Simulation summary

Mg₇NiO₈ (P4/mmm) / r²SCAN+U / unit cell volume: 148.3 Å³ / number of formula units Z: 1
cubic spinel germanium nitride / vdW-DF2 / cell volume: 616.6 Å³ / number of atoms in the cell: 56
P₂OS₂ (C2/m) / r²SCAN+D3(BJ) / unit cell volume: 342.1 Å³ / number of atoms in the cell: 20 / volume per atom: 17.11 Å³
AuSnF₃ (I4/mmm) / r²SCAN+rVV10 / cell volume V: 299.0 Å³ / number of formula units Z: 4